First-principles data

W8Al (I4/mmm)
functional: GFN1-xTB (tight binding)
unit cell volume: 299.4 Å³
number of formula units Z: 2
volume per atom: 16.63 Å³

NbTiC2 (P-6m2)
functional: DFT-r2SCAN
volume of the conventional unit cell (4 atoms): 50.52 Å³

Li2GdYF8 (I-4)
functional: DFT-r2SCAN
unit cell volume (24 atoms): 291.4 Å³

Al4MgRh5 (P4/mmm)
functional: DFT-r2SCAN
conventional cell volume: 134.8 Å³
number of atoms in the cell: 10

SrCsI3 (Pm-3m)
functional: DFT-PBE
unit cell volume (Z = 1): 270.7 Å³

MoIrCo2O8 (C2/m)
functional: PBE+U
volume of the unit cell (Z = 4): 607.7 Å³
volume per atom: 12.66 Å³

Zn4PbSe5 (I-4m2)
functional: PET-OMat-S (machine-learned potential)
unit-cell volume (Z = 2): 528.2 Å³
volume per atom: 26.41 Å³

NbV5 (P-3m1)
functional: BEEF-vdW
cell volume V: 85.78 Å³
number of formula units Z: 1